DFT results

CoMgO6Sr3 (C2/c) was studied in r²SCAN+U, where its paramagnetic Curie–Weiss temperature equals -1.5 K.

The H_i defect in IrPSb (P21/c) (optimal growth conditions for forming the defect) was studied in r²SCAN with HSE06 band edges, where its defect formation energy at the valence band maximum (q = +1) equals 1.16 eV, its defect formation energy at the valence band maximum (q = 0) equals 2.42 eV and its defect formation energy at the valence band maximum (q = -1) equals 3.33 eV.

O8SnTaV2 (Cmmm) was studied in r²SCAN+U, where its CIELAB lightness L* equals 52, its a* (CIELAB colour) equals -4, its colour coordinate b* equals -2 and its C*_ab equals 4.

MgMn2O8P2 (P-1) (at T = 300 K) was studied in r²SCAN+U, where its median MFP of heat-carrying phonons equals 26 nm, its median group velocity of heat-carrying phonons equals 3.4 km/s and its median lifetime of heat-carrying phonons equals 6.7 ps.

Within r²SCAN+U, CaNbO6U (P-31c) is found to have an energy offset ΔE to the next same-spin valence band of 0.00 eV and an absolute energy difference between the majority- and minority-spin VBMs of 1.26 eV.

Be2CdS2Se (Imm2) was studied in r²SCAN, where its calculated bandgap equals 2.15 eV.

AlCdLi2 (F-43m) was studied in r²SCAN, where its compression modulus equals 44 GPa.

Ba2HfS2Se2 (I4/mmm) ((001) in-plane biaxial strain of +1.2%) was studied in rVV10+SOC, where its E_strain equals 3.443 meV/atom and its average in-plane stress (tensile positive) equals 1.524 GPa.

Within HSE06, A-site ordered spinel Cr4GaLiO8 is found to have a calculated smallest valence-to-conduction band separation at the same k-point of 4.41 eV.

Within r²SCAN+U+rVV10, Br6GeMnTl2 (R-3) is found to have an electric field gradient V_zz at Ge of 0.64 ×10²¹ V/m², an asymmetry parameter of the electric field gradient at Ge of 0.22, a modulus of the germanium nuclear quadrupole coupling e²Qq/h of 3.05 MHz, a max. NQR freq. (Ge) of 0.506 MHz, an electric field gradient V_zz at Br of 21.4 ×10²¹ V/m² and an asymmetry parameter of the electric field gradient at Br of 0.11.

CsH4LiMg (Cm) was studied in r²SCAN, where its cell volume per atom equals 15.2 A^3/atom.

C6HfN3Sc6Ta2 (P-3m1) was studied in r²SCAN, where its mass density equals 7.23 g cm⁻³, its E_compound − E_competing phases equals 34 meV/atom, its cohesive energy equals 7.16 eV/atom and its electronic density of states at the Fermi level N(E_F) equals 0.13 per eV per atom.